Simulation summary

| Crystal | Symmetry | Method | Remark | Result |
|---|---|---|---|---|
| sodium hexafluorohafnate | Immm, no. 71 | SevenNet-l3i5 (machine-learned potential) | without LO-TO splitting | maximum zone-center phonon frequency (no LO-TO splitting) 521 1/cm |
| Ag3Te4Zr | P-43m, no. 215 | r2SCAN+rVV10 | - | density of states at the Fermi level 1.00 per eV per atom |
| MgAu2Ge | P21/m | HSE06 | - | calculated band-gap energy 0.00 eV |
| UMoO6 | C2/m | r2SCAN+rVV10 | - | density 5.97 g cm⁻³; cohesive energy per atom 6.29 eV atom⁻¹ |
| Cl8Ge3K2 | C2/m, no. 12 | HSE06 | - | calculated minimum vertical gap between the valence and conduction bands 4.04 eV; calculated electronic band gap E_g with SOC included 3.89 eV |
| BaCl4CuRb | P21/m, no. 11 | r2SCAN+rVV10 | - | mean net atomic charge of Rb from Bader analysis 0.87 e; mean net atomic charge of Ba from Bader analysis 1.59 e; mean net atomic charge of Cu from Bader analysis 0.59 e; mean net atomic charge of Cl from Bader analysis -0.76 e |
| Br5LiPu | C2/c, no. 15 | r2SCAN+rVV10 shifted to the HSE06 gap | - | refractive index along the b axis at 589 nm 2.22; refractive index (589 nm, 44° from c) 2.23; refractive index at 589 nm for light polarized at 17° to a 2.44 |
| Li2S4SnSr | I-42m, no. 121 | r2SCAN | - | splitting of the top two valence bands 0.39 eV |